DFT results

ZnV$_2$O$_6$ (zinc vanadium oxide) (Amm2) was studied in SevenNet-l3i5+D3(BJ) (machine-learned potential), where its cell volume V equals 275.2 Å³ and its number of atoms in the cell equals 18.
Within HSE06, In2 Se1 Te1 (R3m) is found to have a cell volume (hexagonal axes) of 424.1 Å³ and a number of formula units Z of 3.
Within r2SCAN, intermetallic Co$_4$CuIn (F$\bar{4}$3m) is found to have a cell volume V (Z = 4) of 309.7 Å³ and a volume per atom of 12.91 Å³.
Within LDA, hexagonal GaTe (P63/mmc) is found to have a unit cell volume (8 atoms) of 234.8 Å³.
LaCu$_3$O$_4$ (lanthanum copper oxide) (Pm$\bar{3}$n) was studied in r2SCAN, where its volume of the unit cell equals 189.3 Å³ and its number of formula units Z equals 2.
Within SevenNet-l3i5+D3(BJ) (machine-learned potential), B2 Ba2 O6 Sr1 (C2/m) is found to have a unit cell volume (22 atoms) of 326.8 Å³.
Ni3Pd2In8 (Cmmm) was studied in r2SCAN, where its conventional cell volume equals 497.9 Å³, its number of atoms in the cell equals 26 and its volume per atom equals 19.15 Å³.
Within r2SCAN, Bi2 Br1 I1 Mg2 S4 (Cm) is found to have a cell volume V of 501.7 Å³ and a number of formula units Z of 2.
Within r2SCAN+rVV10, Cu1 H2 O7 P2 (C2/c) is found to have a volume of the unit cell of 498.2 Å³ and a number of atoms in the cell of 48.
Ge1 Pt2 Si1 Ti2 (R3m) was studied in PET-OMat-S (machine-learned potential), where its unit cell volume (hexagonal axes, 18 atoms) equals 314.7 Å³.
Within r2SCAN, intermetallic MnFe$_{14}$Co (Cmmm) is found to have a unit cell volume of 380.2 Å³ and a number of atoms in the cell of 32.
Within PBEsol, intermetallic CoFe (R$\bar{3}$m) is found to have a unit cell volume (hexagonal axes, Z = 3) of 64.90 Å³.